First-principles data

Formula & Space group & Theory & Remark & Net magnetic moment [μB per formula unit] \\
\hline
Ta2NiP & Amm2 & r2SCAN meta-GGA & - & 0.00 \\
MoV2Hf & Immm, no. 71 & r2SCAN meta-GGA & - & 0.00 \\
Hf2In2BaRb3SbO12 & P3m1, no. 156 & DFT (PBEsol) & - & 0.00 \\
CuSc4S2 & Cmcm, no. 63 & r2SCAN meta-GGA & - & 0.00 \\
Fe4PtNi & P2/m & mBEEF & another spin order may be lower & 12.43 \\
FeCo & Cmmm, no. 65 & r2SCAN meta-GGA & - & 4.63 \\
GaLiTe2 & P41212, no. 92 & r²SCAN+D4 & - & 0.00 \\
HfRb2OF4 & Pnma, no. 62 & r²SCAN+rVV10 & - & 0.00 \\
PtCoMnHf & Pmmm, no. 47 & r²SCAN-L & another spin order may be lower & 3.84 \\
La9C48O8 & R-3m, no. 166 & r²SCAN+rVV10 & - & 0.00 \\
Co3DyB2 & P6/mmm, no. 191 & r2SCAN meta-GGA & 4f moments left out & 0.00 \\
Co4SiGe & Pmn21, no. 31 & TASK & - & 3.20 \\
GeSiO4 & P3121, no. 152 & r2SCAN meta-GGA & - & 0.00 \\
TiPb3O4 & Pmc21, no. 26 & r²SCAN+U+rVV10 & - & 0.00 \\
VZn2Rb3F9 & P-3m1, no. 164 & r²SCAN+U & - & 3.0 \\
InTa3O9 & C2/c & HSE06 hybrid DFT & - & 0.00 \\
Ga4IrNi3 & I4/mmm, no. 139 & r2SCAN meta-GGA & - & 0.41 \\
Be2Ir2Ca & I4/mmm, no. 139 & r2SCAN meta-GGA & - & 0.00 \\
AuFeZnSe3 & P1, no. 1 & r²SCAN+rVV10 & - & 0.03 \\
RhAcH3 & Pm-3m, no. 221 & r2SCAN meta-GGA & - & 0.00 \\
BaGe2V2O8 & P-3m1, no. 164 & PBE+U & another spin order may be lower & 4.00 \\
Ni2ZrY & Pmn21, no. 31 & r2SCAN meta-GGA & - & 0.00 \\
Ce4Li2N4Se3 & R-3m, no. 166 & r²SCAN+rVV10 & - & 0.00 \\
Au5PtCr2 & I4/mmm, no. 139 & DFT-LDA & another spin order may be lower & 8.83 \\
Sm4Sr3O9 & R3, no. 146 & r²SCANh & 4f moments left out & 0.00 \\
IrTaO4 & I41md & r²SCANh & - & 0.00 \\
Ti8C7 & P-1, no. 2 & r2SCAN meta-GGA & - & 0.00 \\
MnSrSi & P4/nmm, no. 129 & r2SCAN meta-GGA & other calculations of this phase find no net moment & 2.28 \\
In3CuP2S2 & P-4m2, no. 115 & r2SCAN meta-GGA & - & 0.00 \\
EuPd3 & Pm-3m & HSE06 hybrid DFT & other calculations of this phase find no net moment & 6.14 \\
scheelite-type TcRbO4 & - & HSE06 hybrid DFT & - & 0.00 \\
AgNi4 & C2/m, no. 12 & DFT-LDA & another spin order may be lower & 2.18 \\